Calculated properties

Compound	Symmetry	Case	experiment	Functional	Remark	Result
Sr2OsH6	Fm-3m	at 300 K	-	r²SCAN	-	median speed of heat-carrying phonons 2.2 km/s
InSe	C2/m, No. 12	-	-	r²SCAN+rVV10	-	layer exfoliation energy 22.4 meV/Å^2; exfoliation energy E_exf 135 meV/atom; exfoliation energy without layer relaxation 28.5 meV/Å^2; monolayer IP 5.68 eV
NbB3	R-3m	-	-	SCAN	-	calculated E_gap 0.00 eV
Ga₃Co₂Ni	P4/mmm, No. 123	-	-	PET-OMat-S (machine-learned potential)	-	elastic stiffness constant C44 94.07 GPa; ν_VRH 0.348; longitudinal wave speed cL in a polycrystal 5.190 km/s; polycrystalline transverse sound velocity 2.506 km/s; θD^el 365.0 K
KPbMnCl5	C2/c	-	-	r²SCAN+U+rVV10	-	potassium 3p occupation number per atom 6.0; mean energy of the filled potassium 3p states measured from the valence band edge -12.09 eV; lead 6s occupation number per atom 2.0; mean energy of the filled lead 6s states measured from the valence band edge -5.91 eV; lead 6p occupation number per atom 1.2; manganese 3d occupation number per atom 5.2
Al₄Mn₃	C2/m, No. 12	-	-	r²SCAN	-	elastic stiffness constant C11 201 GPa; elastic stiffness constant C12 26.9 GPa; elastic stiffness constant C13 58.2 GPa; elastic stiffness constant C22 135 GPa; elastic stiffness constant C23 32.8 GPa; elastic stiffness constant C33 107 GPa
skutterudite IrAs₃	-	Si atom occupying an As lattice site (SiAs), defect formation energy minimized over growth conditions	-	r²SCAN with HSE06 band edges	-	defect formation energy with EF halfway between the VBM and CBM -0.45 eV
Mo₂PrTlO₈	P4/nnc, No. 126	(201)-oriented surface, terminated by O (out of Mo₂O₂) over O, a half-occupied layer of Mo₂O₂, O, TlPrO₂, O, O, Mo₂O (out of Mo₂O₂) and O, from the bulk band edges	-	HSE06	4f levels left out	surface EA 3.68 eV
W₅V₄Ta	P4/mmm, No. 123	-	-	r²SCAN	-	bulk modulus B0 257 GPa
GdLi₃Br₆	C2, No. 5	-	-	r²SCAN+rVV10	the magnetic order is undecided	magnetic moment per atom 0.70 Bohr magnetons per atom
ordered Mg₀.₅Hg₀.₅Se	I-42d, No. 122	-	-	PBEsol	-	softest optical mode frequency at q = 0 (negative if unstable) 28.06 cm-1
TlCeCdBr6	P-31c	-	-	r²SCAN+U	-	⟨V_Bader⟩(Tl) 34.7 Å3; ⟨V_Bader⟩(Ce) 21.2 Å3; ⟨V_Bader⟩(Cd) 17.3 Å3; ⟨V_Bader⟩(Br) 42.0 Å3
NaLiRu2Se6	C2	-	-	LDA	doubtful: it includes the strain energy of another functional's geometry	E_f -0.42 eV atom⁻¹
IrRhY₂Ge₂	Pmc2₁, No. 26	-	-	r²SCAN	-	D(EF) 0.35 per eV per atom
TaLiO₃	P2₁3, No. 198	-	TaLiO3 (R3c): smallest direct gap 4.9 eV (298 K), band gap 4.8 eV	HSE06	-	calculated minimum direct band gap 5.31 eV; calculated band gap in the presence of spin-orbit coupling 5.10 eV; calculated minimum direct band gap with spin-orbit coupling 5.22 eV
MgZn3O4	Cm	-	-	perturbation theory (r²SCAN)	-	ion-clamped dielectric constant passed to AMSET 3.8